Simulation summary

Compound, Symmetry, Functional, Remark, Result
Mg3ZnTe4, P63mc, DFT (PBE), -, volume of the unit cell 531.9 Å³; number of formula units Z 2
Ga5PAs2Sb2, R3m, DFT-LDA, -, "volume of the unit cell (hexagonal axes, 30 atoms) 714.7 Å³"
Ta2VSi, I-42m, r2SCAN meta-GGA, -, volume of the unit cell (32 atoms) 503.0 Å³
C15 CePt2, -, B3LYP, -, volume of the unit cell (24 atoms) 493.9 Å³
Pt5Zn2Si, Pbam, r2SCAN meta-GGA, -, volume of the unit cell 229.8 Å³; number of atoms in the cell 16; volume per atom 14.36 Å³
MnAl2B6, R-3m, r2SCAN meta-GGA, doubtful, "volume of the unit cell (hexagonal axes, Z = 3) 227.5 Å³"
Hg2Nb8N7, P-3m1, r2SCAN meta-GGA, -, volume of the unit cell (17 atoms) 208.6 Å³
rock-salt TiC, -, DFT (PBE), -, volume of the unit cell 81.34 Å³; number of atoms in the cell 8
SnSi2CGe2, Imm2, PET-OMat-S (machine-learned potential), -, volume of the unit cell (12 atoms) 235.9 Å³; volume per atom 19.66 Å³
C14H6Br2O2, P-1, HSE06+D3(BJ), -, volume of the unit cell (48 atoms) 560.7 Å³; volume per atom 11.68 Å³
MgRh2Sb, Fm-3m, r2SCAN meta-GGA, -, volume of the unit cell 251.2 Å³; number of formula units Z 4
CaNbVO6, P-31c, r2SCAN meta-GGA, -, volume of the unit cell (Z = 2) 224.6 Å³
MoCr2Ge6, C222, SevenNet-l3i5 (machine-learned potential), -, volume of the unit cell 266.3 Å³; number of atoms in the cell 18
Au2GeSb, R3m, MACE-MPA-0 (machine-learned potential), -, volume of the unit cell (hexagonal axes) 268.2 Å³; number of atoms in the cell 12
KMg2InSe2S2, Fmm2, DFT (PBEsol), -, volume of the unit cell (32 atoms) 856.2 Å³
Co3Ag2PdSb6, R-3, DFT (PBEsol), -, volume of the unit cell (hexagonal axes) 681.7 Å³; number of atoms in the cell 36